Calculated properties

ordered Mg0.75Zn0.25O (P4/mmm, tetragonal) by PET-OMat-S+D3(BJ) (machine-learned potential) → cell volume (8 atoms) 76.05 Å³
manganese iron germanide (Mn4FeGe) (I41/amd, tetragonal) by DFT (r2SCAN) → cell volume (24 atoms) 320.4 Å³
CdCa2O2I2 (C2/m, monoclinic) by LAK → cell volume 352.0 Å³, number of formula units Z 2, volume per atom 25.14 Å³
RhLiSiO4 (P4122, tetragonal) by DFT (PBEsol) → cell volume (Z = 4) 267.7 Å³
Sm2Zr3O9 (C2) by DFT (r2SCAN) → cell volume 364.6 Å³, number of atoms in the cell 28, volume per atom 13.02 Å³
titanium ruthenium tungsten nitride (TiRuW2N4) (Pmm2, orthorhombic) by MACE-MPA-0 (machine-learned potential) → cell volume 83.39 Å³, number of formula units Z 1, volume per atom 10.42 Å³
NbW2GeSi5 (I4mm, tetragonal) by DFT (PBEsol) → cell volume (18 atoms) 251.1 Å³
PtCu (P63/mmc) by SevenNet-l3i5 (machine-learned potential) → cell volume (Z = 2) 56.10 Å³
TlBa2NbO6 (Fm-3m) by DFT (PBE) → cell volume 615.2 Å³, number of formula units Z 4
InBiAsSb (R3m, rhombohedral) by DFT (PBEsol) → cell volume (hexagonal axes) 322.6 Å³, number of atoms in the cell 12
Y4Sb3Te3 (P4mm, tetragonal) by r²SCAN+rVV10 → cell volume 294.9 Å³, number of atoms in the cell 10
lithium strontium titanium nitride (LiSr2TiN3) (P4/nmm, tetragonal) by DFT (r2SCAN) → cell volume (14 atoms) 203.8 Å³
Co-Al-In compound Co5AlIn2 (I4/mmm, tetragonal) by DFT (PBEsol) → cell volume (16 atoms) 206.0 Å³
TaPt3 (Pmmn) by DFT (r2SCAN) → cell volume 124.7 Å³, number of formula units Z 2
K2SrBe2F8 (R-3m) by hybrid DFT (HSE06) → cell volume (hexagonal axes) 527.5 Å³, number of atoms in the cell 39
magnesium molybdenum phosphide (Mg3MoP4) (Pmn21, orthorhombic) by hybrid DFT (HSE06) → cell volume (16 atoms) 377.4 Å³, volume per atom 23.58 Å³